First-principles data

## BeZnI4 [I222]
r2SCAN+D3(BJ) results
E_f: -0.88 eV per atom

## Ca6HfO8 [Fm-3m]
HSE06 hybrid DFT results
E_f: -3.15 eV per atom

## CsGdCdSe3 [Cmcm]
LAK results
E_f: -1.55 eV per atom

## Hf8Ti2FeSb5 [I422]
r2SCAN meta-GGA results
E_f: -0.54 eV per atom

## CdSnS2 [P4/mmm]
HSE06 hybrid DFT results
E_f: -0.47 eV per atom

## Mn2N3 [Cmc21]
r2SCAN meta-GGA results
E_f: 0.02 eV per atom

## NiGeTe [P213]
r2SCAN meta-GGA results
E_f: -0.12 eV per atom

## Sc2PtIn [P4/mmm]
r2SCAN meta-GGA results
E_f: -0.92 eV per atom